First-principles data

tetragonal Ba$_{2}$CuRuO$_{6}$ (No. 139)
functional: r²SCAN+U
magnetic moment per formula unit: 0.00 μB

Ca2ThI6 (P2/m)
functional: r²SCAN+rVV10
magnetic moment: 0.00 μB/formula unit